At the DFT-r2SCAN level, CsPb(CO3)F in P-6m2, #187 shows a main component Vzz of the EFG tensor at F of 5.54 ×10²¹ V/m² and a quadrupole asymmetry parameter for fluorine of 0.00.